DFT results

| Crystal | Symmetry | System | Functional | Modulus of rigidity (G) [GPa] | Young's modulus of elasticity [GPa] |
|---|---|---|---|---|---|
| Sc3RuC4 | Immm | - | DFT-PBE | 112 | 279 |
| Nd2ZnGa | Fm-3m | - | DFT (r2SCAN) | 31 | 80 |
| MgZrS2 | P6_3/mmc | - | DFT (r2SCAN) | 75 | 183 |
| CrNbF6 | P-1 | - | r2SCAN+U | 15.1 | 34.1 |
| CsSn2O3F3 | F-43m | - | DFT (r2SCAN) | 46 | 117 |
| calcite-type gallium orthoborate | - | - | r2SCAN+rVV10 | 120 | 304 |
| UO3 (uranic oxide) | Cmmm | - | r2SCAN+rVV10 | 34 | 90 |
| GdIr4Sn2 | I4/mcm | - | DFT-PBE | 35 | 98 |
| TaFe3B2 | P6/mmm | - | DFT-PBE | 131 | 339 |
| CdUO4 | Cmmm | - | DFT (r2SCAN) | 44 | 120 |
| HoRuGe | Pnma | - | DFT-PBE | 47 | 127 |
| Mo3AlSi5 | I4mm | nonmagnetic calculation | DFT (r2SCAN) | 159 | 379 |
| CrHfS2 | Cmcm | - | DFT (r2SCAN) | 63 | 158 |
| PbVO3 | P4mm | - | DFT (r2SCAN) | 45 | 109 |
| Al3O4Cl | R-3 | - | r2SCAN+rVV10 | 17 | 44 |
| UNCl3 | Cmcm | - | r2SCAN+rVV10 | 21 | 54 |
| Mn3GeC | Pm-3m | nonmagnetic calculation | DFT (r2SCAN) | 97 | 258 |
| TiPt | Cmcm | nonmagnetic calculation | DFT (r2SCAN) | 66 | 176 |
| TlAsTe2 | R-3m | - | r2SCAN+rVV10 | 24 | 59 |
| AgZnVO4 | Pc | - | DFT (r2SCAN) | 14 | 39 |
| Bi2GeO5 | Cmc2_1 | - | r2SCAN+rVV10 | 47 | 117 |
| Cs2KYCl6 | Fm-3m | - | r2SCAN+rVV10 | 10 | 25 |
| CaAg4Si2 | Cmmm | nonmagnetic calculation | DFT (r2SCAN) | 34 | 91 |
| bilayer Ruddlesden-Popper Sr3Mo2O7 | - | - | DFT-PBE | 63.9 | 168 |
| EuRh2P2 | I4/mmm | - | DFT (r2SCAN) | 78 | 198 |
| Tl2BaGeTe4 | I-42m | - | r2SCAN+rVV10 | 5 | 14.1 |
| Ti2Ni | Fddd | - | DFT-PBE | 17.8 | 51 |
| BaMg2IrH8 | P-3m1 | - | DFT (r2SCAN) | 33 | 82 |
| Li2Pt3Cu | P6_3/mmc | - | DFT (r2SCAN) | 63 | 165 |
| RhIrBeAl | I4/mmm | - | DFT (r2SCAN) | 130 | 329 |
| V5S4 | I4/m | - | DFT-PBE | 82 | 205 |
| Be4AlPS4 | I-4 | - | DFT (r2SCAN) | 61.1 | 149 |